Simulation summary

B1 BaTe by DFT (PBE) → volume of the conventional unit cell (8 atoms) 352.5 Å³, volume per atom 44.06 Å³
K₃Na₂Se₄I (R-3m, rhombohedral) by r2SCAN+rVV10 → volume of the conventional unit cell (hexagonal axes) 970.2 Å³, number of atoms in the cell 30, volume per atom 32.34 Å³
NaVWO₆ (P-1, triclinic) by r2SCAN meta-GGA → volume of the conventional unit cell (Z = 2) 224.8 Å³
Sc₅SbSe₅ (Cm, monoclinic) by r2SCAN meta-GGA → volume of the conventional unit cell (22 atoms) 501.2 Å³
PbZn₃S₂Te₂ (R3m, rhombohedral) by r2SCAN meta-GGA → volume of the conventional unit cell (hexagonal axes, Z = 3) 644.4 Å³, volume per atom 26.85 Å³
VMo₂O₈ (C2/m, monoclinic) by r2SCAN+rVV10 → volume of the conventional unit cell 283.4 Å³, number of atoms in the cell 22
Sn (Fm-3m, cubic) by PBE+D3(BJ) → volume of the conventional unit cell (4 atoms) 109.4 Å³
L10 NiFe (P4/mmm) by HSE03 (remark: doubtful: it relaxed to a cell whose proportions differ from the given one's by over 8%) → volume of the conventional unit cell (2 atoms) 23.83 Å³
PaNp₅S₆ (C2/m, monoclinic) by r2SCAN meta-GGA → volume of the conventional unit cell (24 atoms) 531.6 Å³, volume per atom 22.15 Å³
Si₇C (P-43m, cubic) by GFN1-xTB (tight binding) → volume of the conventional unit cell (Z = 1) 151.1 Å³
ordered Sn₀.₂Si₀.₈ (C2/m, monoclinic) by r2SCAN meta-GGA → volume of the conventional unit cell (20 atoms) 453.9 Å³
MoReS₂Se₂ (Cm, monoclinic) by PBE+D3(BJ) → volume of the conventional unit cell 218.3 Å³, number of formula units Z 2
NbMoCuAl3 (P63mc) by PET-OMat-S (machine-learned potential) → volume of the conventional unit cell (Z = 2) 177.5 Å³
hcp Rh (P6₃/mmc, hexagonal) by DFT-LDA → volume of the conventional unit cell 26.56 Å³, number of atoms in the cell 2
Y₃PdZn₂ (P4/mmm, tetragonal) by PET-OMat-S (machine-learned potential) → volume of the conventional unit cell 134.6 Å³, number of formula units Z 1
KCuTe (P6₃/mmc, hexagonal) by r2SCAN+rVV10 → volume of the conventional unit cell (6 atoms) 167.6 Å³
Zn₂SeTe (R-3m, rhombohedral) by MACE-MPA-0 (machine-learned potential) → volume of the conventional unit cell (hexagonal axes) 257.7 Å³, number of formula units Z 3
CrAsO₄ (P2₁/c, monoclinic) by r2SCAN meta-GGA → volume of the conventional unit cell (12 atoms) 114.2 Å³
KIr4Si4 (P4/mmm) by r2SCAN meta-GGA → volume of the conventional unit cell (Z = 1) 138.4 Å³
ZrTiGe₂O₈ (Immm, orthorhombic) by DFT (PBEsol) → volume of the conventional unit cell 252.6 Å³, number of formula units Z 2
Li2HgSe (Fm-3m) by r2SCAN meta-GGA → volume of the conventional unit cell (16 atoms) 307.8 Å³
PbTaS₂ (P-6m2, hexagonal) by rev-vdW-DF2 → volume of the conventional unit cell 87.20 Å³, number of formula units Z 1
CaSb (P-62m, hexagonal) by r2SCAN meta-GGA → volume of the conventional unit cell 390.8 Å³, number of formula units Z 6, volume per atom 32.57 Å³
GaTa₃N₄ (Pm-3m, cubic) by r2SCAN meta-GGA → volume of the conventional unit cell 85.12 Å³, number of formula units Z 1, volume per atom 10.64 Å³